{"compound": "Ca₅Y₃S₈", "space_group": "R-3m, No. 166", "method": "r²SCAN+rVV10", "bulk modulus B [GPa]": 77}
{"compound": "SrCa₂LaNiFeNb₂O₁₂", "space_group": "Cc, No. 9", "method": "r2SCAN", "bulk modulus B [GPa]": 155}
{"compound": "La₄SbSe₃", "space_group": "I4/mmm, No. 139", "method": "r²SCAN+rVV10", "bulk modulus B [GPa]": 70}
{"compound": "Mg₂PtSn", "space_group": "Cmc2₁, No. 36", "method": "r2SCAN", "bulk modulus B [GPa]": 83}
{"compound": "HgZn₂Te₃", "space_group": "P3m1, No. 156", "method": "Stillinger-Weber (force field)", "bulk modulus B [GPa]": 49}
{"compound": "YMgRh4", "space_group": "F-43m", "method": "r2SCAN", "bulk modulus B [GPa]": 167}
{"compound": "La₂AgGa₃Al₄", "space_group": "P-4m2, No. 115", "method": "r2SCAN", "bulk modulus B [GPa]": 79}
{"compound": "AuBO₂", "space_group": "I-42d, No. 122", "method": "PBEsol", "bulk modulus B [GPa]": 223}
{"compound": "ScGaAlN₃", "space_group": "I4mm, No. 107", "method": "PET-OMAD-S (machine-learned potential)", "bulk modulus B [GPa]": 213}
{"compound": "Nb7Te12", "space_group": "C2/m", "method": "r²SCAN+rVV10", "bulk modulus B [GPa]": 48}
{"compound": "DyVB₄", "space_group": "Pbam, No. 55", "method": "r2SCAN", "bulk modulus B [GPa]": 217}
{"compound": "ZnSiSb₂", "space_group": "I-42d, No. 122", "method": "SevenNet-0+D3(BJ) (machine-learned potential)", "bulk modulus B [GPa]": 59}
{"compound": "W(AsO₃)(AsO₄)", "space_group": "P2₁3, No. 198", "method": "r²SCAN+U", "bulk modulus B [GPa]": 61}
{"compound": "Hf₃Ru₃SiP₂", "space_group": "P-62m, No. 189", "method": "r2SCAN", "bulk modulus B [GPa]": 230}
{"compound": "AgZn2GaTe4", "space_group": "I-42m", "method": "r²SCAN+rVV10", "bulk modulus B [GPa]": 51}
{"compound": "MoRhCo", "space_group": "P2₁/m, No. 11", "method": "PBEsol", "bulk modulus B [GPa]": 291}
{"compound": "Pd₁₅ReSe₃₂", "space_group": "P-1, No. 2", "method": "r2SCAN", "bulk modulus B [GPa]": 55}
{"compound": "Mn₄FeGe", "space_group": "Cmmm, No. 65", "method": "r2SCAN", "bulk modulus B [GPa]": 105}
{"compound": "PtCu₂AuZn₄", "space_group": "Pmm2, No. 25", "method": "r2SCAN", "bulk modulus B [GPa]": 146}
{"compound": "Ba₈Sr₈Y₈Al₅Si₃O₃₇N₃", "space_group": "P1, No. 1", "method": "r2SCAN", "bulk modulus B [GPa]": 105}
{"compound": "CaIr2Al2", "space_group": "P4/nmm", "method": "r2SCAN", "bulk modulus B [GPa]": 129}
{"compound": "Sm₂MnTiO₆", "space_group": "P2₁/c, No. 14", "method": "r²SCAN+U", "bulk modulus B [GPa]": 173}
{"compound": "Ni2FeO4", "space_group": "Fd-3m", "method": "r²SCAN+U", "bulk modulus B [GPa]": 194}
{"compound": "Li₂Ca₂ZnGeAs₄", "space_group": "C2/m, No. 12", "method": "r2SCAN", "bulk modulus B [GPa]": 52}
{"compound": "CaMnFeSi₂", "space_group": "I-4m2, No. 119", "method": "r2SCAN", "bulk modulus B [GPa]": 85}
{"compound": "SrMnNiAs₂", "space_group": "I-4m2, No. 119", "method": "r2SCAN", "bulk modulus B [GPa]": 60}
{"compound": "Sr₅Rh₂Pd₂Ge₄H₅F", "space_group": "I-4m2, No. 119", "method": "PBEsol", "bulk modulus B [GPa]": 59}
{"compound": "LaPd₄Te₂", "space_group": "P4₂/mnm, No. 136", "method": "r2SCAN", "bulk modulus B [GPa]": 113}
{"compound": "Ni2Rh2GeSi", "space_group": "P4mm", "method": "r2SCAN", "bulk modulus B [GPa]": 222}
{"compound": "Mg₂PdSn₂", "space_group": "I4₁/amd, No. 141", "method": "r2SCAN", "bulk modulus B [GPa]": 71}
{"compound": "C49 ZrSi₂", "method": "vdW-DF3-opt2", "bulk modulus B [GPa]": 129}
{"compound": "TiW2MoSi8", "space_group": "Cmmm", "method": "PBEsol", "bulk modulus B [GPa]": 206}